## Cu₂CdI₃Br (No. 8)
r2SCAN+rVV10 results
Cu–Br nearest-neighbor distance: 2.49 Å
Cu–I nearest-neighbor distance: 2.59 Å
Cd–Br nearest-neighbor distance: 2.64 Å

## yttrium selenide fluoride (No. 194)
r2SCAN shifted to the HSE06 gap results
long-wavelength refractive index: 2.22
electronic contribution to the dielectric constant: 4.91
index of refraction n for 589 nm light: 2.34
Δn (long-wavelength limit): 0.123
birefringence at 589 nm: 0.129
Abbe value: 13

## Ba₂YO₃F (No. 129)
DFT-r2SCAN results
electron density-of-states effective mass: 0.86 m₀
CB effective density of states at 300 K: 2e+19 per cm³
energy difference between the first and second conduction bands: 0.39 eV
m_h: 1.5 m₀
valence band DOS mass: 4.2 m₀
valence band effective density of states N_v at 300 K: 2.2e+20 per cm³

## Ca₃FeN₃ (No. 176)
DFT-r2SCAN results
V_zz(N): 1.11 ×10²¹ V/m²
N quadrupolar asymmetry parameter η_Q: 0.85
unsigned quadrupole coupling constant (QCC) of N: 0.548 MHz
highest N NQR frequency: 0.526 MHz

## beta-LaNiSb₃, Mössbauer hyperfine parameters of 121Sb
DFT-r2SCAN results
average isomer shift relative to InSb: -0.58 mm/s

## LaAuOSe (No. 67)
DFT-HSE06 results
theoretical direct gap E_g^dir: 1.86 eV
bandgap calculated with spin–orbit coupling (SOC): 1.45 eV
theoretical smallest direct gap including spin–orbit coupling (SOC): 1.72 eV

## CrIrSi₂ (No. 14)
DFT-r2SCAN results
maximum magnetic moment on an individual atom: 2.08 μB
saturation magnetization: 0.00 T
absolute spin polarisation at the Fermi level: 0.00 %
magnetic energy difference ΔE = E_other − E_FM (lowest-energy other order): -31 meV per magnetic atom

## a-N₄₀O₂₀Si₄₀, interstitial nitrogen, arithmetic mean over sites, Fermi level at E_V, with respect to molecular N₂
DFT-r2SCAN results
remark: the same calculation in HSE06 failed its lab check in oxides; a learned potential made the glass
formation energy in charge state +1: 1.80 eV
formation energy in charge state 0: 2.33 eV
formation energy in charge state -1: 3.15 eV
formation energy in charge state -2: 5.63 eV

## indium gallium zinc oxide (No. 10), hydrogen interstitial defect neighboring a vacancy on the zinc sublattice, ordered alloy
DFT-HSE06 results
remark: the host may rearrange around v_Zn–H_i(+2); a lower state of v_Zn–H_i(+2) may be missing; the host may rearrange around v_Zn(+1); a lower state of v_Zn(+1) may be missing
binding energy E_b (positive means attraction) for Fermi level at the valence band maximum: 0.71 eV

## CaFI (No. 129)
DFT-PBEsol results
lowest optical phonon frequency at Γ (imaginary shown as negative): 53.37 1/cm
average ε_∞: 3.842
Tr(κ_L)/3 at 300 K: 2.951 W/(m·K)
phonon thermal conductivity κ_ph in the plane normal to c at 300 K: 4.238 W/(m·K)
κ_L,c(300 K): 0.377 W/(m·K)
average lattice thermal conductivity of the isotopically pure crystal at 300 K: 2.955 W/(m·K)

## Heusler TmAg₂In
DFT-r2SCAN results
Drude plasma energy ħΩ_p: 5.16 eV
Fermi velocity v_F (rms): 7.89 ×10⁵ m/s
resistivity–mean free path product (ρλ): 15.6 ×10⁻¹⁶ Ω m²

## Mg₂SnGeP₄ (No. 82), vacancy on the germanium sublattice, at the allowed chemical potentials that minimize its formation energy
r2SCAN with HSE06 band edges results
defect formation energy at mid-gap: 1.94 eV

## Ag₄Au₃Ga (No. 71)
DFT-r2SCAN results
L* value: 94
color coordinate a*: -5
CIELAB b*: 16
chroma in the CIE L*a*b* colour space: 17

## Ba₂Sr₂P₂O (No. 139), p-type conduction
r2SCAN + SOC results
remark: The undoped crystal's own electrons and holes change the coefficient by 10 μV/K or more up to 10¹⁸ per cm³ at 900 K, and the second set's often at heavier doping and lower temperature too. Those values hang on the gap, and on giving electrons and holes the same relaxation time. r2SCAN usually makes a gap too narrow. HSE06 gives these bands a gap of 1.19 eV
peak thermoelectric power factor per relaxation time at 600 K: 23 ×10¹⁰ W/(m K² s)
peak thermoelectric power factor per relaxation time at 900 K: 41 ×10¹⁰ W/(m K² s)

## ScHf₈TiN₁₂(205) (No. 8)
DFT-r2SCAN results
E_surf: 2.0 J m⁻²

## K₂Cu₂Cl₇ (No. 2)
r2SCAN+rVV10 results
magnetic moment per atom: 0.0 Bohr magnetons per atom